DFT results

r2SCAN meta-GGA run on Ba₂PdPt₄In₃ (P4̄m2, No. 115) finished: Ba 5d partial density of states at the Fermi level per eV per Ba atom = 0.40, Pd 4d partial density of states at the Fermi level per eV per Pd atom = 0.39, Pt 5d partial density of states at the Fermi level per eV per Pt atom = 0.26, In 5s partial density of states at the Fermi level per eV per In atom = 0.086, In 5p partial density of states at the Fermi level per eV per In atom = 0.48
r2SCAN+rVV10 run on Rb₂NaAgBr₄ (Imma, No. 74) finished: hull distance = 55 meV per atom, cohesive energy (E_coh) = 2.99 eV/atom, density = 4.12 g/cc
r2SCAN+rVV10 run on FrKH₂ (R3̄m, No. 166) finished: electron band mass = 0.47 m₀
r2SCAN meta-GGA run on Ca₂TaPt₄Ge₃ (P4̄m2, No. 115) finished: interband contribution to ε_2 at 0.5 eV = 61, interband contribution to ε_2 at 0.75 eV = 30, interband contribution to ε_2 at 1 eV = 21, interband contribution to ε_2 at 1.25 eV = 17, interband contribution to ε_2 at 1.5 eV = 17, interband contribution to ε_2 at 2 eV = 15